| compound | space group | case | functional | remark | result |
|---|---|---|---|---|---|
| Zn6SSe2Te3 | Pmm2 | - | r2SCAN meta-GGA | without LO-TO splitting | highest zone-center phonon frequency 289 cm-1 |
| TiTaNi14 | P4/mmm | - | r2SCAN meta-GGA | - | resistivity times mean free path along worst axis 22.8 ×10⁻¹⁶ Ω m²; spin polarisation of current 32 % |
| chalcopyrite CuInS2 | I-42d | electrons | r²SCAN with spin–orbit coupling | The undoped crystal's own electrons and holes change the coefficient by 10 μV/K or more up to 10¹⁸ per cm³ at 600 K and up to 10¹⁹ at 900 K, and the second set's often at heavier doping and lower temperature too. Those values hang on the gap, and on giving electrons and holes the same relaxation time. r2SCAN usually makes a gap too narrow. HSE06 gives these bands a gap of 1.19 eV | highest power factor over relaxation time (300 K) 1.1 ×10¹⁰ W/(m K² s); highest power factor over relaxation time (600 K) 3.0 ×10¹⁰ W/(m K² s); highest power factor over relaxation time (900 K) 5.8 ×10¹⁰ W/(m K² s) |
| Rb2KCrH6 | Fm-3m | - | r2SCAN meta-GGA | - | mean Bader charge (Rb) 0.80 e; mean Bader charge (K) 0.79 e; mean Bader charge (Cr) 1.27 e; mean Bader charge (H) -0.61 e |
| Nb8V | I4/mmm | - | r2SCAN meta-GGA | - | nearest neighbours (Nb–V) 2.80 Å; nearest neighbours (Nb–Nb) 2.82 Å |
| D022 NbPd3 | I4/mmm | - | r2SCAN meta-GGA | - | net magnetic moment 0.00 μB/atom |
| La3IrIn | P21/m | - | r2SCAN meta-GGA | - | states at Fermi level with spin-orbit coupling 0.80 per eV per atom |
| ScRhSn2 | Cmcm | - | r2SCAN meta-GGA | - | mean Bader basin volume (Sc) 12.7 Å³; mean Bader basin volume (Rh) 21.9 Å³; mean Bader basin volume (Sn) 23.4 Å³ |
| LuRuO4 | P2_1/c | - | r2SCAN meta-GGA | - | hole mass (along b) 3.6 m_e; hole mass (along c) 5.2 m_e; hole mass (normal to the bc plane) 14 m_e |
| BaSb2Se4 | P2_1/c | antisite Ba on the Sb sublattice, site 4e at 0.4 0.03 0.59, in the growth that favours it most | r²SCAN+rVV10 with HSE06 band edges | further charges may be stable | formation energy with Fermi level at valence band top (charge +1) 0.99 eV; formation energy with Fermi level at valence band top (charge -1) 0.79 eV |
| Ba2CaSi4B2O14 | I-42m | - | r2SCAN meta-GGA | - | shear modulus 47.5 GPa; Young's modulus 122 GPa; Poisson ratio 0.28; density 3.62 g/cm³; hydrostatic bulk modulus 93.3 GPa; universal anisotropy index 0.06 |
| La2PtPdP2 | P-6m2 | -1% biaxial strain in the (0001) plane | PET-OMat-S (machine-learned potential) | - | energy relative to the unstrained cell 2.840 meV/atom; mean in-plane stress, positive in tension -2.156 GPa |